Computed values

Compound; Symmetry; Functional; Result
Sr₈As₅I; #82; r2SCAN+rVV10; "me* (DOS) 3.9 m_0; effective density of states at the conduction band edge at 300 K 1.9e+20 per cm³; CB1–CB2 separation 0.01 eV; effective mass (holes) 0.84 m_0; effective hole mass for density of states calculations 1.3 m_0; effective density of states for holes at T = 300 K 3.9e+19 per cm³"
Ca2Cu3O5; Cmmm; r2SCAN; "me* (DOS) 7.2 m_0; effective density of states at the conduction band edge at 300 K 4.8e+20 per cm³; energy separation to the next conduction band of the same spin 0.71 eV; effective mass (holes) 0.77 m_0; effective hole mass for density of states calculations 3.7 m_0; effective density of states for holes at T = 300 K 1.8e+20 per cm³"
La3Ta2N5Se2; I4/mmm; r2SCAN; "me* (DOS) 0.60 m_0; effective density of states at the conduction band edge at 300 K 1.2e+19 per cm³; CB1–CB2 separation 0.19 eV; effective mass (holes) 0.43 m_0; effective hole mass for density of states calculations 1.0 m_0; effective density of states for holes at T = 300 K 2.6e+19 per cm³"
Zn3Fe8GaO16; Pm; r2SCAN+U; "me* (DOS) 1.8 m_0; effective density of states at the conduction band edge at 300 K 6e+19 per cm³; energy separation to the next conduction band of the same spin 0.11 eV; separation between Ec↑ and Ec↓ 0.13 eV; effective mass (holes) 3.4 m_0; effective hole mass for density of states calculations 3.1 m_0"